{"compound": "W3V2Ta2", "space_group": "R-3m", "method": "r2SCAN", "cell volume V (hexagonal axes, 21 atoms) [Å³]": 328.8, "volume per atom [Å³]": 15.66}
{"compound": "SrCo2Sb2", "space_group": "I4/mmm", "method": "MACE-MPA-0 (machine-learned potential)", "remark": "doubtful: it relaxed to a cell whose proportions differ from the given one's by over 8%", "cell volume V (10 atoms) [Å³]": 212.8}
{"compound": "L12-ordered PtFe3", "method": "PBEsol", "cell volume (4 atoms) [Å³]": 49.74}
{"compound": "Rb4RaAs2", "space_group": "Pnma", "method": "r²SCAN+rVV10", "unit-cell volume (Z = 4) [Å³]": 1147}